{"compound": "Ir3NiSc2", "space_group": "R-3m, #166", "method": "r²SCAN", "scandium 3d density of states at the Fermi energy per eV per scandium atom": 0.53, "nickel 3d density of states at the Fermi energy per eV per nickel atom": 0.81, "iridium 5d density of states at the Fermi energy per eV per iridium atom": 0.65}
{"compound": "Rh2Sc6Sn", "space_group": "Immm, #71", "method": "r²SCAN", "scandium 3d density of states at the Fermi energy per eV per scandium atom": 0.83, "rhodium 4d density of states at the Fermi energy per eV per rhodium atom": 0.18, "tin 5s density of states at the Fermi energy per eV per tin atom": 0.010, "tin 5p density of states at the Fermi energy per eV per tin atom": 0.11}
{"compound": "BaCuGe2Zn", "space_group": "I-4m2, #119", "method": "r²SCAN", "barium 5d density of states at the Fermi energy per eV per barium atom": 0.37, "copper 3d density of states at the Fermi energy per eV per copper atom": 0.14, "zinc 3d density of states at the Fermi energy per eV per zinc atom": 0.014, "germanium 4s density of states at the Fermi energy per eV per germanium atom": 0.023, "germanium 4p density of states at the Fermi energy per eV per germanium atom": 0.41}
{"compound": "K2MgO6Rh2", "space_group": "R-3, #148", "method": "r²SCAN", "rhodium 4d density of states at the Fermi energy per eV per rhodium atom": 1.30, "oxygen 2p density of states at the Fermi energy per eV per oxygen atom": 0.30}
{"compound": "Mn3RhP2", "space_group": "Pmc21", "method": "r²SCAN", "manganese 3d density of states at the Fermi energy per eV per manganese atom": 0.51, "rhodium 4d density of states at the Fermi energy per eV per rhodium atom": 0.52, "phosphorus 3p density of states at the Fermi energy per eV per phosphorus atom": 0.21}
{"compound": "Bi2CrTe6Tl3", "space_group": "C2/m, #12", "method": "r²SCAN+rVV10", "thallium 6s density of states at the Fermi energy per eV per thallium atom": 0.005, "thallium 6p density of states at the Fermi energy per eV per thallium atom": 0.017, "bismuth 6s density of states at the Fermi energy per eV per bismuth atom": 0.00, "bismuth 6p density of states at the Fermi energy per eV per bismuth atom": 0.011, "chromium 3d density of states at the Fermi energy per eV per chromium atom": 0.10, "tellurium 5s density of states at the Fermi energy per eV per tellurium atom": 0.003}
{"compound": "GaMnPd2", "space_group": "I4/mmm, #139", "method": "r²SCAN", "palladium 4d density of states at the Fermi energy per eV per palladium atom": 0.27, "manganese 3d density of states at the Fermi energy per eV per manganese atom": 0.21, "gallium 4s density of states at the Fermi energy per eV per gallium atom": 0.053, "gallium 4p density of states at the Fermi energy per eV per gallium atom": 0.49}
{"compound": "CrMnS4", "space_group": "C2/m, #12", "method": "r²SCAN+rVV10", "manganese 3d density of states at the Fermi energy per eV per manganese atom": 0.067, "chromium 3d density of states at the Fermi energy per eV per chromium atom": 0.55, "sulfur 3p density of states at the Fermi energy per eV per sulfur atom": 0.37}